First-principles data

tetragonal Mo5W2TaGe4Si12 in P4/mmm by r²SCAN -> net moment per formula unit 0.00 μB
WIr2Co in Amm2 by WC (remark: other calculations of this phase find no net moment) -> net moment per formula unit 0.55 μB
tetragonal Bi3In5 in I4/mcm by r²SCAN -> net moment per formula unit 0.00 μB
CuFeHf2O6 in P21/c by r2SCAN+U -> net moment per formula unit 0.00 μB
Ca2Fe3As4 in Ibam by r²SCAN -> net moment per formula unit 2.28 μB
hexagonal RhYP in P6_3/mmc by r²SCAN -> net moment per formula unit 0.00 μB
orthorhombic NbAgSrO4 in Cccm by HSE -> net moment per formula unit 0.00 μB
Sm2Ir3PdSi4 in P-4m2 by HSE (remark: another spin order may be lower) -> net moment per formula unit 10.55 μB
CeMn2Co3P3 in Cmcm by GGA-PBE -> net moment per formula unit 0.00 μB
RbNbCl3 in P63/mmc by GGA-PBE -> net moment per formula unit 0.00 μB
tetragonal SnGa2HgP4 in I-4 by r2SCAN+rVV10 -> net moment per formula unit 0.00 μB
Tl3Mn2PuSe6 in C2/m by r2SCAN+rVV10 -> net moment per formula unit 13.01 μB
Cu2MgGeSe4 in I-42m by r²SCAN -> net moment per formula unit 0.00 μB
tetragonal La5S8 in I-4 by r2SCAN+rVV10 -> net moment per formula unit 1.00 μB
half-Heusler SnRhTi by GGA-PBE -> net moment per formula unit 0.57 μB
hexagonal SnPtCeH2 in P6_3/mmc by r²SCAN -> net moment per formula unit 0.93 μB
cubic Laves phase Cr2Zr by BEEF-vdW -> net moment per formula unit 0.00 μB
MgZnF4 in Cmcm by r²SCAN -> net moment per formula unit 0.00 μB
PtAuF6 in C2/c by r²SCAN -> net moment per formula unit 0.00 μB
tetragonal PdNiFe2 in P4/mmm by r2SCAN+SOC -> net moment per formula unit 6.93 μB
Hf2SnVO8 in Cmm2 by GGA-PBEsol (remark: another spin order may be lower) -> net moment per formula unit 1.00 μB
orthorhombic Fe6La2Ba4O13 in Fmmm by PBE+U -> net moment per formula unit 0.00 μB
tetragonal Al2V in I4_1/amd by r²SCAN -> net moment per formula unit 0.00 μB
orthorhombic CrSCl (chromium thiochloride) in Pmmn by rev-vdW-DF2 -> net moment per formula unit 3.0 μB
CaOs2Si2 in I4/mmm by r²SCAN -> net moment per formula unit 0.00 μB
rhombohedral GeSb2Se4 in R-3m by vdW-DF-cx -> net moment per formula unit 0.00 μB
perfluoropentacene (tetradecafluoropentacene) by r2SCAN+rVV10 -> net moment per formula unit 0.00 μB
tetragonal PbGa4Sb2Te in I-42m by r2SCAN+rVV10 -> net moment per formula unit 0.00 μB
cubic MnGe4 in Im-3m by HSE (remark: another spin order may be lower) -> net moment per formula unit 3.69 μB
trigonal MnBaAsO6 in P312 by r2SCAN+U -> net moment per formula unit 2.00 μB
alpha-sodium vanadium trioxide by r2SCAN+rVV10 -> net moment per formula unit 0.00 μB
tetragonal RhPdEuGe2 in P4/nmm by PBE+U (remark: another spin order may be lower) -> net moment per formula unit 7.07 μB